At the GGA-PBE level, MnZnTe₂ in C2/m, No. 12 shows a cell volume of 191.7 Å³ and a number of atoms in the cell of 8.

According to GGA-PBE, lutetium tantalate in I4₁md, No. 109 has a cell volume of 315.5 Å³ and a number of atoms in the cell of 24.

According to r2SCAN+rVV10, MoSI in F4̄3m, No. 216 has a unit-cell volume (Z = 16) of 1120 Å³.

At the r²SCAN level, SnNb in Pm3̄m, No. 221 shows a volume of the unit cell of 39.26 Å³, a number of atoms in the cell of 2 and a volume per atom of 19.63 Å³.